Computed values

4H-ZnS was studied in AMSET without the carriers' screening of phonons (r2SCAN's bands fitted to HSE06's, with spin-orbit coupling), where its share of polar phonons in the pure crystal's scattering of electrons at 600 K equals 96 %, its ratio of the best axis's peak power factor with electrons at 600 K by AMSET to the worst axis's at that doping equals 1.1, its peak power factor with electrons at 600 K by AMSET along the best axis equals 3.8 μW/(cm K²), its conductivity with 10¹⁹ electrons per cm³ at 600 K by AMSET equals 97 S/cm and its mobility with 10¹⁹ electrons per cm³ at 600 K by AMSET equals 60 cm²/(V s).